DFT results

Li17Mn7SeO25 [Cm] was studied in r2SCAN+U (remark: the magnetic order is undecided), where its magnetic moment equals 22.0 μB/formula unit.